Simulation summary

formula & symmetry & functional & result \\
\hline
SrPdTl2 & Cmcm & r2SCAN meta-GGA & cell volume V (16 atoms) 413.4 Å³; volume per atom 25.84 Å³ \\
zinc-blende BAs & - & DFT (PBEsol) & cell volume V 109.1 Å³; number of formula units Z 4 \\
NiSi3As & P-3m1 & r2SCAN meta-GGA & cell volume V (20 atoms) 350.6 Å³ \\
WPtS2Se2 & C2/m & DFT-LDA & cell volume V (12 atoms) 229.0 Å³; volume per atom 19.08 Å³ \\
ordered Cd0.5Zn0.5Te & P3m1 & DFT (PBEsol) & cell volume V (4 atoms) 123.0 Å³ \\
Ir4P5N3 & P1 & HSE06 hybrid DFT & cell volume V (Z = 1) 152.9 Å³; volume per atom 12.74 Å³ \\
H2YGaO4 & Pm & DFT-LDA & cell volume V 73.90 Å³; number of formula units Z 1 \\
BiIn3S6 & P21/m & DFT (PBEsol) & cell volume V (Z = 2) 459.8 Å³ \\